intermetallic BaMg₂LaFe (No. 123), -2% biaxial strain in the (001) plane | PBEsol | volume 26.4 Å³ per atom
BeGeAsP (No. 9) | r²SCAN | bulk modulus 84 GPa
ZrIr6Ga5 (Cmmm) | r²SCAN | resistivity times mean free path along worst axis 25.7 ×10⁻¹⁶ Ω m²
SrCaAu2Bi2 (P-3m1) | r2SCAN+rVV10 | states at the Fermi level 0.062 per eV per atom
intermetallic LuAgSn (No. 189), 119Sn Mössbauer parameters | r²SCAN | mean isomer shift against CaSnO3 or SnO2 1.68 mm/s
Ga₂SiS (No. 122), antisite S on the Ga sublattice (S(Ga)) | r2SCAN with HSE06 band edges (remark: further charges may be stable) | unpaired electrons (charge 0) 1 | unpaired electrons (charge -1) 0.00
Rb₃TaO₈(001) surface (No. 121), a half-occupied layer of Rb termination above 2 O, from the bulk band edges | r²SCAN | surface ionization energy 4.62 eV
TaNi2Ru (I4/mmm) | r²SCAN | unscreened plasma energy of free electrons 3.68 eV | least unscreened plasma energy over polarisations 3.59 eV | lowest plasmon 16.60 eV | sunlight absorbed by an opaque piece 40 % | daylight through a 10 nm film 13 % | width of hyperbolic range 0.00 eV
C₅H₉N₅S (No. 14) | r2SCAN+rVV10 | field gradient Vzz (S) -21.4 ×10²¹ V/m² | field gradient's asymmetry (S) 0.86 | quadrupole coupling size (S) 35.9 MHz | highest NQR line (S) 20.0 MHz
yttrium boride YB₃ (No. 26) | r²SCAN | bulk modulus 162 GPa
HfZrS2Te2 (P-3m1) | rVV10 | lowest optical phonon at the zone centre (negative if imaginary) 25.56 cm⁻¹
orthorhombic ZrGe (110) deposited on tetragonal CuBSe₂ (101) | r2SCAN+rVV10 | shortest distance across 2.33 Å | interface dipole -0.103 eV
LiK₂BO₃ (No. 5) | r²SCAN | highest polar longitudinal frequency 1335 cm-1
AlNaSi₃O₈ (No. 7) | r²SCAN | energy above hull 0.0 meV/atom | cohesive energy 6.19 eV/atom | density 2.55 g/cm³ [measured: AlNaSi3O8 (albite, P-1): density = 2.62 g/cm³ (298 K)]
ZrTeSe (No. 186) | r2SCAN+rVV10 | nearest neighbours (Zr–Se) 2.69 Å | nearest neighbours (Zr–Te) 2.91 Å
La₂Na₂NCl₅ (No. 139) | PBEsol+D3(BJ) | energy of formation -1.85 eV per atom
potassium platinum selenide KPt₂Se₃ (No. 166) | r2SCAN+rVV10 shifted to the HSE06 gap | theoretical onset above band gap 0.05 eV | onset of direct absorption at 10 per μm 2.04 eV | direct absorption at 589 nm 13 per μm | efficiency of an ideal solar cell 0.5 μm thick by direct absorption 28.6 %
silver bismuth zirconium sulfide AgBiZrS₄ (No. 74) | r²SCAN | energy above hull 0.0 meV/atom | cohesive energy 4.21 eV/atom | density 5.23 g/cm³ | formation energy with spin-orbit coupling -0.917 eV/atom
glassy 31.8Bi₂O₃·23.3La₂O₃·29.5WO₃·15.5TeO₂ | r2SCAN+rVV10 (remark: a learned potential made the glass; this method failed its lab check; its conductivities tend to be low) | Allen-Feldman thermal conductivity (600 K) 0.507 W/(m K)
strontium cobalt fluoride SrCoF₄ (No. 40) | r2SCAN+U | mean spins with what they induce (Co) 3 μB
isoferroplatinum (Pt₃Fe) | r²SCAN | strongest Raman line efficiency 0 ×10⁻⁹ per cm per sr | total Raman efficiency 0 ×10⁻⁹ per cm per sr
intermetallic PrZn₁₁ (No. 141) | r²SCAN | plasma frequency 3.75 eV | rms Fermi velocity 6.01 ×10⁵ m/s | resistivity times mean free path 23.3 ×10⁻¹⁶ Ω m² | lowest plasma frequency 3.52 eV | highest plasma frequency 4.17 eV | resistivity times mean free path along best axis 20.2 ×10⁻¹⁶ Ω m²
rubidium holmium selenide RbHoSe₂ (No. 166) | r2SCAN+rVV10 | vibrational free energy (50 K) 20 meV/atom | vibrational free energy (100 K) 14 meV/atom | vibrational free energy (200 K) -13 meV/atom | vibrational free energy (298 K) -51 meV/atom | vibrational free energy (600 K) -213 meV/atom | vibrational free energy (1000 K) -488 meV/atom
cobalt chromium gallium oxide Co₂CrGaO₆ (No. 146), -1.6% biaxial strain in the (0001) plane | PBEsol+SOC | net moment 0.30 μB per atom
orthorhombic Si₂N₂O (100) deposited on orthorhombic SiS₂ (100) | r2SCAN+rVV10 | shortest distance across 1.64 Å
C₁₄H₁₀ClNO₆ (No. 2) | r2SCAN with spin–orbit coupling | valence spin splitting 0.00 meV | valence spin splitting coefficient α 0.00 eV Å | conduction spin splitting 0.00 meV | conduction spin splitting coefficient α 0.00 eV Å
yttrium niobium oxide Y₁₁Nb₃O₂₄ (No. 1) | r²SCAN | elastic constant (C44) 64.2 GPa | elastic constant (C55) 72.5 GPa | elastic constant (C66) 77.6 GPa | elastic constant (C14) -4.9 GPa | elastic constant (C15) 2.0 GPa | elastic constant (C16) 5.8 GPa
lanthanum telluride LaTe₃ (No. 63) | PBEsol | phonon-limited resistivity at 300 K along the best direction 20.74 μΩ cm | ratio of the highest to the lowest resistivity by direction 63.82 | phonon-limited resistivity at 77 K by Ziman's formula 6.94 μΩ cm | rise of the phonon-limited resistivity with temperature at 300 K 0.341 % per K | Drude lifetime of the electrons at 300 K 4.8 fs | plasma energy in PBEsol 5.63 eV
Ru3Ir2PdNi6 (Pmm2), on the lattice of Fe3Ir2PdNi6 | HSEsol | theoretical band gap 0.00 eV
potassium sodium silver phosphide KNa₂Ag₃P₂ (No. 166), neutral K vacancy defect (v(K)), 32-atom cell, from the pure elements | AM05 (remark: doubtful: it includes the strain energy of another functional's geometry) | defect formation energy 1.66 eV
lithium tantalum osmium silicide LiTaOsSi (No. 216) | r²SCAN | energy above hull 0.0 meV/atom | cohesive energy 6.10 eV/atom | density 12.23 g/cm³ | formation energy with spin-orbit coupling -0.516 eV/atom
Hf₃S₄SeTe (No. 156), +1.6% biaxial strain in the (0001) plane, other dimensions held | LDA | density of states within about 0.2 eV of the Fermi level 0.209 states/eV per atom